DFT results

LaYN2 (#123) by DFT (r2SCAN) → unit cell volume 67.08 Å³, number of formula units Z 1
Hf4RhCd (#123) by SG4 → unit cell volume (Z = 1) 118.1 Å³
Sc3Rh4Ga2 (#164) by DFT (r2SCAN) → unit cell volume (9 atoms) 140.4 Å³
ordered MgSe0.125Te0.875 (#25) by BLYP → unit cell volume (16 atoms) 555.6 Å³
LiICl (#1) by DFT-PBEsol → unit cell volume (6 atoms) 184.8 Å³
Hf3Pt4Bi4 (#121) by DFT (r2SCAN) → unit cell volume 536.8 Å³, number of atoms in the cell 22
SrZrSe2 (#123) by DFT-PBEsol → unit cell volume 94.52 Å³, number of atoms in the cell 4
TiSnS4 (#12) by PBE+D3(BJ) → unit cell volume 245.4 Å³, number of atoms in the cell 12
baddeleyite-type titanium dioxide (#14) by CHGNet 0.3.0 (machine-learned potential) → unit cell volume 122.5 Å³, number of atoms in the cell 12, volume per atom 10.21 Å³
CeAsSb (#129) by DFT (r2SCAN) → unit cell volume (Z = 2) 153.8 Å³, volume per atom 25.64 Å³
AgInS2O8 (#12) by MACE-MPA-0 (machine-learned potential) → unit cell volume 352.0 Å³, number of formula units Z 2
MgIr2S4 (Fd-3m) by DFT (r2SCAN) → unit cell volume (Z = 8) 1046 Å³
alpha′-Ag3In by PET-OMat-S (machine-learned potential) → unit cell volume (Z = 1) 76.01 Å³, volume per atom 19.00 Å³
rock-salt strontium telluride (#225) by DFT (LDA) → unit cell volume 277.9 Å³, number of atoms in the cell 8
TiWMoCo (#44) by hybrid DFT (HSE06) → unit cell volume 118.9 Å³, number of formula units Z 2, volume per atom 14.87 Å³
WTaSSe3 (#12) by r2SCAN+D3(BJ) → unit cell volume 496.5 Å³, number of atoms in the cell 24
Ni4AsN7 (#146) by DFT-PBEsol → unit cell volume (hexagonal axes, 36 atoms) 327.9 Å³
Hf5MoNi4 (#123) by DFT-PBEsol → unit cell volume 159.6 Å³, number of atoms in the cell 10
KTlSeS (#46) by MS-PBEl → unit cell volume 481.3 Å³, number of formula units Z 4
Ti2Mo2Ge3Si5 (#38) by DFT (r2SCAN) → unit cell volume 344.1 Å³, number of formula units Z 2
Sr10As2Se7 (P-1) by DFT (r2SCAN) → unit cell volume 2427 Å³, number of atoms in the cell 76
Te (tellurium) (#12) by DFT-PBE → unit cell volume 197.8 Å³, number of atoms in the cell 6
Pt (platinum) by DFT-PBEsol → unit cell volume (4 atoms) 60.06 Å³, volume per atom 15.02 Å³
Ba3SeO6 (#148) by DFT (LDA) → unit cell volume (hexagonal axes, Z = 3) 453.8 Å³